DFT results

* lithium manganese oxide (Li4MnO3) (P6_3/mmc): r²SCAN+U, by a search for non-collinear orders net magnetisation with non-collinear spins allowed 0.00 μB per formula unit